Calculated properties

DFT (r2SCAN) run on Gd2GeO5 (C2/c) finished: isochoric specific heat at 298 K = 0.333 J/(g K)
DFT (r2SCAN) run on monoclinic Dy4B6O15 (C2/c) finished: isochoric specific heat at 298 K = 0.383 J/(g K)
DFT (r2SCAN) run on trigonal MgRhF6 (P312) finished: isochoric specific heat at 298 K = 0.672 J/(g K)
DFT (r2SCAN) run on monoclinic SrV2O6 (C2/c) finished: isochoric specific heat at 298 K = 0.579 J/(g K)
r2SCAN+U run on monoclinic MnH2CPO6 (C2/m) finished: isochoric specific heat at 298 K = 0.785 J/(g K)
r2SCAN+rVV10 run on monoclinic C5H5ClCuN2O3 (C2/c) finished: isochoric specific heat at 298 K = 0.824 J/(g K)
r2SCAN+rVV10 run on tetragonal Tl2CdSnTe4 (I-42m) finished: isochoric specific heat at 298 K = 0.170 J/(g K)
r2SCAN+rVV10 run on monoclinic Mg2Cd2TeSe3 (C2) finished: isochoric specific heat at 298 K = 0.296 J/(g K)
DFT (r2SCAN) run on rhombohedral AgRuF6 (R-3) finished: isochoric specific heat at 298 K = 0.514 J/(g K)
DFT (r2SCAN) run on Sr2Ca2P2O (I4/mmm) finished: isochoric specific heat at 298 K = 0.479 J/(g K)
DFT (r2SCAN) run on cubic ZrAuIn (F-43m) finished: isochoric specific heat at 298 K = 0.178 J/(g K)
DFT (r2SCAN) run on monoclinic Na5SnP3 (P2_1/c) finished: isochoric specific heat at 298 K = 0.646 J/(g K)